ordered Mg0.2Cd0.6Hg0.2Se in R3m / PET-OMat-S+D3(BJ) (machine-learned potential) / unit cell volume (hexagonal axes, 30 atoms): 848.5 Å³
Sr2Al2SiO7 in P2_1 / HSE06 / volume of the unit cell: 324.7 Å³ / number of formula units Z: 2